We ran DFT-r2SCAN on Na2Ca2NCl3 (#166) and found that its net magnetisation is 0.00 μB per formula unit.
When Li3YBi2Se2S4 (#12) is calculated with r²SCAN+D4, the net magnetisation is 0.00 μB per formula unit.
When Rh3NiGa2 (#164) is calculated with DFT-PBEsol, the net magnetisation is 0.90 μB per formula unit.
We ran WC on MnGa2 (#139) and found that its net magnetisation is 0.96 μB per formula unit.